Calculations on ScMgCuS3 (P21/m) with r²SCAN shifted to the HSE06 gap yield a theoretical onset above band gap of 1.04 eV, an onset of direct absorption at 10 per μm of 3.18 eV, a direct absorption at 589 nm of 0.091 per μm and an efficiency of an ideal solar cell 0.5 μm thick by direct absorption of 8.9 %. Calculations on HgScC2O6 (P-1) with r2SCAN yield a nearest neighbours (C–O) of 1.26 Å, a nearest neighbours (Sc–O) of 2.06 Å and a nearest neighbours (Hg–O) of 2.27 Å. Calculations on the 193Ir Mössbauer spectrum of TiIrP (P21/m) with r2SCAN yield a mean isomer shift against Ir metal of -0.38 mm/s. With PBEsol, we obtain for TaW3Rh2 (Cmmm) a lowest optical phonon at the zone centre (negative if imaginary) of 41.87 cm⁻¹, an electron-phonon coupling constant λ of 0.471 and an electrons' mean free path at 300 K of 6.860 nm. Calculations on Ca5VN5 (Pbcm) with r2SCAN yield a net moment of 0.00 μB/atom. Calculations on Co on Zn's site in Zn8TeSe7 (F-43m) (site 16e at 0.13 0.13 0.13) with r²SCAN with HSE06 band edges yield a transition level above valence band (0/-1) of 1.98 eV and a transition level below conduction band (0/-1) of 0.15 eV. Calculations on B at the Cu position in roquesite (copper indium sulfide) (1 in 8) with SOGGA11 (remark: doubtful: it includes the strain energy of another functional's geometry) yield a substitution energy of 2.16 eV. Calculations on AlMnBiO5 (Pbam) with r²SCAN+U yield an elastic constant (C11) of 253 GPa, an elastic constant (C12) of 121 GPa, an elastic constant (C13) of 126 GPa, an elastic constant (C22) of 366 GPa, an elastic constant (C23) of 122 GPa and an elastic constant (C33) of 335 GPa. With r2SCAN, we obtain for CsLiS (P-6m2) a lattice constant a of 4.254 Å, a lattice constant c of 5.291 Å, a density of 3.442 g/cm³ and a mean distance to the nearest neighbour of 2.841 Å. Calculations on ZrSnPtS6 (P3m1) (+2.25% shear strain between [1-100] and [0001]) with rVV10 yield a lowest optical phonon at the zone centre (negative if imaginary) of 22.57 cm⁻¹. With SCAN, we obtain for AuY2LiO2Te2 (P-4m2) (+0.8% uniaxial strain along [100]) an energy relative to the unstrained cell of 0.453 meV/atom and a uniaxial stress, positive in tension of 1.028 GPa. Calculations on WFeB4 (P-6m2) with r2SCAN yield a density of 8.97 g/cm³.